DFT results

Crystal  Space group  Theory  Remark  Energy of mixing from PbS and MgS in the Fm-3m structure [meV/atom]
MgPb3S4  #221  PBE  doubtful: it includes the strain energy of another functional's geometry  114.5